First-principles data

r²SCAN+rVV10 predicts that the 121Sb nuclear gamma resonance (NGR) spectrum of monoclinic Cu₂SbSe₃ [C2/m, no. 12] has an isomer shift at Sb nuclei (InSb standard) of -6.11 mm/s, a nuclear quadrupole coupling constant of antimony of 1.96 mm/s, a V_zz at the Sb nucleus of -4.47 ×10²¹ V/m² and an electric field gradient asymmetry η at the antimony nucleus of 0.42.

r²SCAN+U gives triclinic Ca₂NiTe₄O₁₀Cl₂ [P1̄, no. 2] a width of the fully spin-polarized energy window below the VBM of 0.20 eV and an absolute difference between majority- and minority-spin CBM energies of 0.20 eV.

r²SCAN gives monoclinic Mg₂TaNi₃Sb₃ [Cc, no. 9] an effective mass of electrons at an angle of 14° to the crystallographic c axis of 0.77 m_e, a conduction-band effective mass 14° off the bc-plane normal of 0.98 m_e and an electron effective mass along the b axis of 1.0 m_e.

r²SCAN gives orthorhombic Rb₂PbO₃ [Cmc2₁, no. 36] an elastic stiffness constant C11 of 69.9 GPa, an elastic stiffness constant C12 of 32.9 GPa, an elastic stiffness constant C13 of 13.4 GPa, an elastic stiffness constant C22 of 62.0 GPa, an elastic stiffness constant C23 of 31.3 GPa and an elastic stiffness constant C33 of 109 GPa.